formula; space group; method; permittivity at 633 nm (ε1); permittivity at 633 nm (ε2)
SmScGe; I4/mmm; r2SCAN; 5.1; 21
YIr4Ga6; P-6m2; r2SCAN; -1.8; 21
Ni2ZrGa; P6_3/mmc; r2SCAN; 7.0; 12
Ca7Bi3O2; Cmmm; r²SCAN+rVV10; 11; 3.3
Zr4Te5Se; C2/m; r²SCAN+rVV10; -0.72; 17
Cs2CuAmBr6; Fm-3m; r²SCAN+rVV10; 3.5; 0.09
Zr4InGeN2; P-6m2; r2SCAN; 0.52; 21
LaNi3AuGa; P2/m; r2SCAN; -7.1; 20
La2Rh2Ir5; R-3m; r2SCAN; -9.9; 34
TiPd2Cu; Pmmn; r2SCAN; 4.1; 29
CuAl; P4/nmm; r2SCAN; -14; 27
LaPdPt2Ga2; Cmmm; r2SCAN; -2.7; 13
LiRhGa5; P4/mmm; r2SCAN; -8.5; 26
Zn2Ga5Al2; P-1; r2SCAN; -41; 36
Au5Ge2Bi2; C2/m; r2SCAN; -9.1; 26
InZr4Se8; R-3m; r²SCAN+rVV10; 11; 8.3